DFT results

Ba2Sb2O5 (P21/c) by r2SCAN meta-GGA → wavenumber of the lowest-lying optical phonon at the Brillouin zone centre (negative if imaginary) 36.72 1/cm, average electronic part of the relative permittivity 4.569, long-wavelength refractive index n∞ averaged over polarisation directions 2.137
LaCr2Si2C (P4/mmm), under uniaxial strain of +1% in the [001] direction, other dimensions fixed by DFT (PBEsol) → wavenumber of the lowest-lying optical phonon at the Brillouin zone centre (negative if imaginary) 163.1 1/cm
Li2Ga (Cmcm), under uniaxial strain of +2% in the [010] direction by HSE06 hybrid DFT → wavenumber of the lowest-lying optical phonon at the Brillouin zone centre (negative if imaginary) 79.62 1/cm
Ta3Nb3As3Sb2P (C2), -2.25% biaxial strain in the (001) plane by DFT (PBEsol) → wavenumber of the lowest-lying optical phonon at the Brillouin zone centre (negative if imaginary) 84.38 1/cm
BaMnGa2Ge (P4/mmm), ε_biax = -1.2% in the (100) plane by DFT (PBEsol) → wavenumber of the lowest-lying optical phonon at the Brillouin zone centre (negative if imaginary) 100.9 1/cm
Pt2PdNi6 (P42/mnm) by EAM (force field) → wavenumber of the lowest-lying optical phonon at the Brillouin zone centre (negative if imaginary) 55.80 1/cm
La6InSe8 (Fm-3m) by r2SCAN meta-GGA → wavenumber of the lowest-lying optical phonon at the Brillouin zone centre (negative if imaginary) 52.31 1/cm
HfPt3S8 (P-3m1) by rVV10 → wavenumber of the lowest-lying optical phonon at the Brillouin zone centre (negative if imaginary) 22.01 1/cm
Sc2ZrIn (P4/mmm), ε_biax = +2% in the (001) plane by DFT-LDA → wavenumber of the lowest-lying optical phonon at the Brillouin zone centre (negative if imaginary) 110.4 1/cm
TiFeCoGa (F-43m) by SevenNet-0 (machine-learned potential) → wavenumber of the lowest-lying optical phonon at the Brillouin zone centre (negative if imaginary) 120.8 1/cm
Ba4As (Pm-3m) by HSE06 hybrid DFT → wavenumber of the lowest-lying optical phonon at the Brillouin zone centre (negative if imaginary) 33.51 1/cm
Hf2PtS4Se2 (P3m1) by MACE-MPA-0+D3(BJ) (machine-learned potential) → wavenumber of the lowest-lying optical phonon at the Brillouin zone centre (negative if imaginary) 20.03 1/cm
ordered Sn0.5Ge3.5C (I-4m2), ε_biax = +1% in the (100) plane by DFT (PBEsol) → wavenumber of the lowest-lying optical phonon at the Brillouin zone centre (negative if imaginary) 32.06 1/cm
L21 CrCo2Al, ε_biax = +1% in the (001) plane by HSE06 hybrid DFT → wavenumber of the lowest-lying optical phonon at the Brillouin zone centre (negative if imaginary) 238.5 1/cm
FrKCl2 (R-3m) by r2SCAN+D3(BJ) → wavenumber of the lowest-lying optical phonon at the Brillouin zone centre (negative if imaginary) 63.59 1/cm, average electronic part of the relative permittivity 2.412, long-wavelength refractive index n∞ averaged over polarisation directions 1.553, birefringence Δn (ne − no) 0.008
Sr2AlNbO6 (Fm-3m) by DFT (PBEsol) → wavenumber of the lowest-lying optical phonon at the Brillouin zone centre (negative if imaginary) -47.95 1/cm